Computed values

At the PET-MAD-S 1.6 (machine-learned potential) level, CsAgPo (space group P4/nmm) shows a lowest optical phonon at the zone centre (negative if imaginary) of 19.32 cm⁻¹.
At the r2SCAN level, a Ta2Mn3S8(110) slab (space group Pbam) (terminated by Mn over S, S and Ta) shows a tensile surface stress averaged over directions of 0.0 N/m.
According to r2SCAN+rVV10 with HSE06 band edges, Fm-3m Rb2O(111) on R-3c RhF3(01-12), lattice match 2 has a valence offset (film less substrate) of 1.24 eV and a conduction offset (film less substrate) of 0.780 eV.
According to r2SCAN, Ti4GeSi7 (space group P-1) has a nearest neighbours (Si–Si) of 2.39 Å, a nearest neighbours (Ge–Si) of 2.44 Å and a nearest neighbours (Ti–Si) of 2.56 Å.
In experiments on PtPr (Cmcm), the formation enthalpy is -206.9 kJ/mol (298 K, high temperature calorimetry). At the RPA level, PtPr (space group Pnma) (r2SCAN-optimized structure) shows a formation energy of -1.10 eV/atom.
At the PBEsol level, Sn2HfGeAs4 (space group Cm) shows a lowest optical phonon at the zone centre (negative if imaginary) of -50.91 cm⁻¹.
According to optB88-vdW, Ba4PBr5 (space group Immm) has a hole mass (harmonic mean over directions) of 2.391 m_e.
At the r2SCAN shifted to the HSE06 gap level, IrZnBa2O6 (space group Fm-3m) shows a refractive index at long wavelengths of 2.51, an electronic permittivity of 6.32, a refractive index at 589 nm of 3.08, an onset of direct absorption at 1 per μm of 2.19 eV, a calculated onset above band gap of 0.39 eV and an onset of direct absorption at 10 per μm of 2.28 eV.
According to r2SCAN, Ga2PtRhSr (space group P4/nmm) has a field gradient Vzz (Sr) of 0.17 ×10²¹ V/m², a field gradient's asymmetry (Sr) of 0.00, a quadrupole coupling size (Sr) of 1.27 MHz, a highest NQR line (Sr) of 0.212 MHz, a field gradient Vzz (Rh) of 8.23 ×10²¹ V/m² and a field gradient's asymmetry (Rh) of 0.00.
At the HSE06 level, LaCoTeO6 (space group P312) shows a calculated band gap of 4.51 eV.
At the r2SCAN+rVV10 level, C11H13N2O5PZn (space group P21) shows an electrons per atom (filled shells, N 2p) of 3.6, a band centre from the valence band top (filled shells, N 2p) of -7.47 eV, an electrons per atom (filled shells, H 1s) of 0.6, a band centre from the valence band top (filled shells, H 1s) of -6.55 eV, an electrons per atom (filled shells, Zn 3d) of 9.9 and a band centre from the valence band top (filled shells, Zn 3d) of -5.63 eV.
At the r2SCAN+rVV10 level, KTlAg2I4 (space group I222) shows a hole mass (along a) of 0.48 m_e, a hole mass (along b) of 0.49 m_e and a hole mass (along c) of 2.1 m_e.